Crystal  Symmetry  Theory  Distance to the next valence band of its spin [eV]
GdBN$_{2}$  R-3c, No. 167  r²SCAN  0.01
O₁₂Sr₆Tc₂Zn  No. 12  r²SCAN  0.00